Calculated properties

InSe(0001) [P-6m2]/rhombohedral MoS2(0001) stack
functional: r2SCAN+rVV10 with HSE06 band edges
band offset VBM(InSe) − VBM(MoS2): 0.04 eV
band offset CBM(InSe) − CBM(MoS2): -0.26 eV

orthorhombic LiB3O5(210)/hexagonal ZnO(11-20) stack
functional: r2SCAN+rVV10 with HSE06 band edges
band offset VBM(LiB3O5) − VBM(ZnO): -1.67 eV
band offset CBM(LiB3O5) − CBM(ZnO): 4.23 eV

orthorhombic La3TaO7(001)/cubic Rb2O(110) stack
functional: r2SCAN+rVV10 with HSE06 band edges
band offset VBM(La3TaO7) − VBM(Rb2O): -1.42 eV
band offset CBM(La3TaO7) − CBM(Rb2O): 0.766 eV

trigonal Te(10-10)/cubic CsAu(100) stack
functional: r2SCAN+rVV10 with HSE06 band edges
band offset VBM(Te) − VBM(CsAu): 0.85 eV
band offset CBM(Te) − CBM(CsAu): 0.19 eV

orthorhombic CaZrO3(001)/hexagonal CaP(10-10) stack
functional: r2SCAN+rVV10 with HSE06 band edges
band offset VBM(CaZrO3) − VBM(CaP): -3.36 eV
band offset CBM(CaZrO3) − CBM(CaP): 1.24 eV

orthorhombic MgTi2O5(001)/rhombohedral Al2O3(01-12) stack, lattice match 2
functional: r2SCAN+rVV10 with HSE06 band edges
band offset VBM(MgTi2O5) − VBM(Al2O3): 0.361 eV
band offset CBM(MgTi2O5) − CBM(Al2O3): -3.39 eV

cubic KMgF3(110)/SiO2(100) [P4_12_12] stack
functional: r2SCAN+rVV10 with HSE06 band edges
band offset VBM(KMgF3) − VBM(SiO2): -0.921 eV
band offset CBM(KMgF3) − CBM(SiO2): 1.32 eV

rhombohedral KNdTe2(10-11)/hexagonal CdSe(10-10) stack
functional: r2SCAN+rVV10 with HSE06 band edges
remark: 4f levels left out
band offset VBM(KNdTe2) − VBM(CdSe): 0.65 eV
band offset CBM(KNdTe2) − CBM(CdSe): 0.78 eV

Fm-3m SnTe(100) on P-3m1 SnS2(0001)
functional: r2SCAN+rVV10 with HSE06 band edges
band offset VBM(SnTe) − VBM(SnS2): 2.12 eV
band offset CBM(SnTe) − CBM(SnS2): 0.0873 eV

orthorhombic Sr2Ta2O7(010)/orthorhombic Sb2Se3(100) stack
functional: r2SCAN+rVV10 with HSE06 band edges
band offset VBM(Sr2Ta2O7) − VBM(Sb2Se3): -1.93 eV
band offset CBM(Sr2Ta2O7) − CBM(Sb2Se3): 1.09 eV

I-42d SiO2(100) on Fd-3m Lu2Ti2O7(110), fit 2
functional: r2SCAN+rVV10 with HSE06 band edges
band offset VBM(SiO2) − VBM(Lu2Ti2O7): -2.89 eV
band offset CBM(SiO2) − CBM(Lu2Ti2O7): 0.665 eV

orthorhombic CaTiO3(100)/cubic ZnTe(110) stack
functional: r2SCAN+rVV10 with HSE06 band edges
band offset VBM(CaTiO3) − VBM(ZnTe): -2.87 eV
band offset CBM(CaTiO3) − CBM(ZnTe): -0.976 eV

rhombohedral CaCN2(01-12)/cubic Cu2O(110) stack
functional: r2SCAN+rVV10 with HSE06 band edges
band offset VBM(CaCN2) − VBM(Cu2O): -1.09 eV
band offset CBM(CaCN2) − CBM(Cu2O): 1.82 eV

rhombohedral Ga2O3(10-11)/tetragonal SnO2(100) stack
functional: r2SCAN+rVV10 with HSE06 band edges
band offset VBM(Ga2O3) − VBM(SnO2): 0.63 eV
band offset CBM(Ga2O3) − CBM(SnO2): 2.42 eV

tetragonal LaSF(001)/cubic Si(100) stack, lattice match 4
functional: r2SCAN+rVV10 with HSE06 band edges
band offset VBM(LaSF) − VBM(Si): -1.93 eV
band offset CBM(LaSF) − CBM(Si): -0.692 eV

rhombohedral KHoS2(0001)/orthorhombic BaCl2(001) stack
functional: r2SCAN+rVV10 with HSE06 band edges
remark: 4f levels left out
band offset VBM(KHoS2) − VBM(BaCl2): 3.00 eV
band offset CBM(KHoS2) − CBM(BaCl2): -0.07 eV

P63/mmc MoSe2(0001) on Cmcm SnSe(010)
functional: r2SCAN+rVV10 with HSE06 band edges
band offset VBM(MoSe2) − VBM(SnSe): -0.91 eV
band offset CBM(MoSe2) − CBM(SnSe): 0.00 eV

orthorhombic LaScO3(001)/cubic KZnF3(110) stack, lattice match 2
functional: r2SCAN+rVV10 with HSE06 band edges
band offset VBM(LaScO3) − VBM(KZnF3): 1.82 eV
band offset CBM(LaScO3) − CBM(KZnF3): 1.28 eV

tetragonal Ga2AsP(100) [zincblende (110)]/orthorhombic YCrO3(001) stack
functional: r2SCAN+rVV10 with HSE06 band edges
band offset VBM(Ga2AsP) − VBM(YCrO3): 1.91 eV
band offset CBM(Ga2AsP) − CBM(YCrO3): -0.77 eV

F-43m BeTe(110) on Pnma PrScO3(100)
functional: r2SCAN+rVV10 with HSE06 band edges
remark: 4f levels left out
band offset VBM(BeTe) − VBM(PrScO3): 3.05 eV
band offset CBM(BeTe) − CBM(PrScO3): -0.63 eV

F-43m YNiSb(100) on I4/mmm Ca4Sb2O(001)
functional: r2SCAN+rVV10 with HSE06 band edges
band offset VBM(YNiSb) − VBM(Ca4Sb2O): 1.01 eV
band offset CBM(YNiSb) − CBM(Ca4Sb2O): 0.0507 eV

hexagonal MoSe2(0001)/SiO2(100) [P4_32_12] stack
functional: r2SCAN+rVV10 with HSE06 band edges
band offset VBM(MoSe2) − VBM(SiO2): 2.97 eV
band offset CBM(MoSe2) − CBM(SiO2): -3.22 eV

cubic C(111)/cubic Rb2TeCl6(111) stack, lattice match 3
functional: r2SCAN+rVV10 with HSE06 band edges
band offset VBM(C) − VBM(Rb2TeCl6): 0.0907 eV
band offset CBM(C) − CBM(Rb2TeCl6): 2.32 eV

Pmc21 ScAlN2(100) [wurtzite (11-20)] on Immm RbO(011)
functional: r2SCAN+rVV10 with HSE06 band edges
band offset VBM(ScAlN2) − VBM(RbO): 1.18 eV
band offset CBM(ScAlN2) − CBM(RbO): 1.89 eV

tetragonal Bi2O2Se(112)/orthorhombic InVO4(010) stack
functional: r2SCAN+rVV10 with HSE06 band edges
band offset VBM(Bi2O2Se) − VBM(InVO4): 2.26 eV

I-42d ZnSnP2(110) on F-43m ZnS(110)
functional: r2SCAN+rVV10
remark: not checked against measurements
band offset VBM(ZnSnP2) − VBM(ZnS): 1.04 eV
band offset CBM(ZnSnP2) − CBM(ZnS): -0.38 eV

rhombohedral YOF(0001)/trigonal CaCd2As2(0001) stack
functional: r2SCAN+rVV10 with HSE06 band edges
band offset VBM(YOF) − VBM(CaCd2As2): -3.77 eV
band offset CBM(YOF) − CBM(CaCd2As2): 1.99 eV

orthorhombic Sb2Se3(101)/cubic GaP(110) stack, lattice match 2
functional: r2SCAN+rVV10 with HSE06 band edges
band offset VBM(Sb2Se3) − VBM(GaP): -0.469 eV
band offset CBM(Sb2Se3) − CBM(GaP): -1.34 eV

P63mc ZnO(10-10) on P43212 ZnP2(001)
functional: r2SCAN+rVV10 with HSE06 band edges
band offset VBM(ZnO) − VBM(ZnP2): -1.69 eV
band offset CBM(ZnO) − CBM(ZnP2): -1.29 eV

cubic ZnSe(110)/tetragonal ZnGeAs2(110) stack
functional: r2SCAN+rVV10
remark: not checked against measurements
band offset VBM(ZnSe) − VBM(ZnGeAs2): -0.89 eV
band offset CBM(ZnSe) − CBM(ZnGeAs2): 0.29 eV

tetragonal BaSrTi2O6(110) [perovskite (100)]/monoclinic Bi2O3(10-1) stack
functional: r2SCAN+rVV10 with HSE06 band edges
band offset VBM(BaSrTi2O6) − VBM(Bi2O3): -1.00 eV
band offset CBM(BaSrTi2O6) − CBM(Bi2O3): -0.757 eV

cubic NaCl(110)/orthorhombic AlGaN2(100) [wurtzite (11-20)] stack
functional: r2SCAN+rVV10 with HSE06 band edges
band offset VBM(NaCl) − VBM(AlGaN2): -2.74 eV
band offset CBM(NaCl) − CBM(AlGaN2): -0.443 eV